Crystal	Space group	System	Functional	Calculated E$_{g}$ [eV]
BrGa$_{2}$I	No. 12	(001) in-plane biaxial strain of -1.6%	HSE06+D3	1.28